Computed values

According to DFT-r2SCAN, the (011) surface of InVMoF6 in Ima2 has a surface energy γ of 0.57 J/m2.
According to DFT-r2SCAN, Hf4RhAg in P4/mmm, No. 123 has a computed bandgap energy of 0.00 eV.
At the r²SCAN+rVV10 level, Cs2BeP2Se6 in C2/c shows a formation energy of -0.79 eV per atom.
According to DFT-r2SCAN, MgCo6Ge6 in P6/mmm, No. 191 has a product of resistivity and electron mean free path along the least favourable axis of 54.8 ×10⁻¹⁶ Ω m².
At the DFT-r2SCAN level, Zr2Pt9Bi in P4/mmm, No. 123 shows a σ_abs/V for a small spherical nanoparticle in water at λ = 400–700 nm of 7.6 μm²/μm³ and a σ_abs/V for a small spherical nanoparticle in water at λ = 700–1350 nm of 2.4 μm²/μm³.
According to r²SCAN+rVV10, a-Ta–Si–Nb–O (15.6 at.% Ta, 9.9 at.% Si, 4.5 at.% Nb and 70 at.% O) (remark: a learned potential made the glass) has a material density of 5.27 g/cm3.
According to DFT-r2SCAN, AgZn2 in C2/m, No. 12 has a K0 of 102 GPa.
At the DFT-HSE06 level, Rh2NiSb in I4/mmm, No. 139 shows a lowest optical-branch frequency at the BZ center (negative for an imaginary mode) of -170.2 cm^-1.
At the DFT-r2SCAN level, PdAu3Zn2 in C2/m, No. 12 shows a formation energy of -0.24 eV per atom.
At the DFT-r2SCAN level, In7P2AsSb4 in R3m, No. 160 shows a formation energy of -0.25 eV per atom.
At the r²SCAN+rVV10 level, Fr2MnPo2 in Ibam, No. 72 shows a mh* along a of 2.2 m_0 and an effective hole mass along the crystallographic c axis of 3.0 m_0.
At the r²SCAN+U level, Ba6Ni5O15 in R32, No. 155 shows a F_vib including zero-point energy at 50 K of 60 meV per atom, a F_vib including zero-point energy at 100 K of 57 meV per atom, a F_vib including zero-point energy at 200 K of 46 meV per atom, a F_vib including zero-point energy at 298 K of 26 meV per atom, a F_vib including zero-point energy at 600 K of -70 meV per atom and a F_vib including zero-point energy at 1000 K of -255 meV per atom.
At the DFT-r2SCAN level, LaAgSn in P-6m2, No. 187 shows an avg. Bader vol. (La) of 24.2 Å3, an avg. Bader vol. (Ag) of 25.6 Å3 and an avg. Bader vol. (Sn) of 30.6 Å3.
According to DFT-r2SCAN, ZrRh5P in P4/mmm, No. 123 has a ⟨q_Bader⟩(Zr) of 1.77 e, a ⟨q_Bader⟩(Rh) of -0.35 e and a ⟨q_Bader⟩(P) of -0.02 e.
At the DFT-r2SCAN level, ordered GeTe0.5S0.5 in P2_1/m, No. 11 shows a dν/dP of the highest-wavenumber mode of -2.4 cm-1/GPa, a Grüneisen constant of the highest-frequency vibration of -0.15, a lowest mode Grüneisen parameter γi, excluding modes below 50 cm-1 of -4.2 and an elastic bulk modulus of 18 GPa.
According to r²SCAN+rVV10, Tl2NbCl6 in I4/mmm has a valence-band hole effective mass within the ab plane of 1.7 m_0.